PBEsol run on Ni2CuSn4 [R-3m], +2% isotropic strain within the (0001) plane finished: electronic DOS in a window of about ±0.2 eV centered on the Fermi energy = 0.364 states/eV per atom, strain energy = 7.564 meV atom⁻¹, mean biaxial stress (tension positive) = 3.363 GPa
r2SCAN+rVV10 run on TlCu3Te3 [R-3] finished: occupied Te 5s band center relative to the Fermi level = -11.55 eV, 5p orbital population per Te atom (occupied states) = 4.5, occupied Te 5p band center relative to the Fermi level = -3.06 eV
optB88-vdW run on RuNi3Si8 [Fmmm], In substituting for Si, 1 in 16 (remark: doubtful: it includes the strain energy of another functional's geometry) finished: substitution energy = 1.15 eV
PBEsol run on ordered Sn0.4375Ge0.125Si0.4375 [P2], neutral Sn-on-Ge antisite defect (Sn_Ge), supercell of 32 atoms finished: electronic DOS in a window of about ±0.4 eV centered on the Fermi energy = 0.067 states/eV per atom
r2SCAN run on NiIr8 [I4/mmm] finished: atomic volume = 13.9 Å3/atom
HSE06 run on MgMoCu2 [P4/mmm] finished: electronic DOS in a window of about ±0.2 eV centered on the Fermi energy = 0.371 states/eV per atom, mean carrier speed at the Fermi energy = 6.405 10⁵ m/s
revTPSS run on BaRuPF [P4/nmm], uniaxial strain ∥ [100]: +1% finished: electronic DOS in a window of about ±0.2 eV centered on the Fermi energy = 0.295 states/eV per atom
r2SCAN+D3(BJ) run on Nb8Rh [I4/mmm] finished: ΔEf = -0.16 eV/atom
r2SCAN run on ordered Ga0.5Al0.5 [P-1] finished: CIELAB lightness L* = 97, CIELAB a* (+ red, − green) = 0.00, CIELAB b* = 0.00, metric chroma C*ab = 0.00
PBEsol run on Cs2RbSbF6 [Fm-3m] finished: ΔEf = -2.60 eV/atom
r2SCAN run on Ba2Fe2N3 [Cmce] (remark: has imaginary modes) finished: lowest phonon frequency ω_min (imaginary shown as negative) = -199 1/cm, frequency of the highest phonon mode = 746 1/cm
r2SCAN run on ferroelectric strontium bismuth tantalate, neutral O vacancy defect (Vac_O), 8b position, fractional coordinates (0.25, 0.02, 0.3), oxygen-rich conditions finished: E_form = 3.77 eV
PBEsol run on In4P3As [P3m1], neutral P-on-As antisite, 32-atom cell, from the pure elements finished: E_form = -0.07 eV
r2SCAN+rVV10 with HSE06 band edges run on orthorhombic MoO3(100)/orthorhombic P(010) heterointerface finished: valence-band offset (MoO3 minus P) = -3.15 eV, conduction-band offset (MoO3 minus P) = -0.34 eV
r2SCAN run on Rb9Au3O2 [P-3m1] (remark: has imaginary modes; without LO-TO splitting) finished: highest Γ-point phonon frequency = 283 1/cm
r2SCAN+rVV10 run on C12H15N3O [P-1] finished: energy offset between the first and second valence bands = 0.23 eV